Cs2LiAlSb2 (Ibam)
functional: r2SCAN+rVV10 shifted to the HSE06 gap
theoretical absorption onset relative to the band gap: 0.38 eV
direct absorption onset at α = 10 μm⁻¹: 2.51 eV
direct absorption coefficient at 589 nm: 3.7 per μm
ideal solar conversion efficiency of a 0.5 micron thick PV cell without phonon-assisted absorption: 19.6 %

thortveitite-type dizinc pyrophosphate, magnesium dopant on a zinc site, under the most favorable growth conditions for the defect
functional: r2SCAN with HSE06 band edges
formation energy in the 0 charge state with the Fermi level at the valence band maximum: 0.01 eV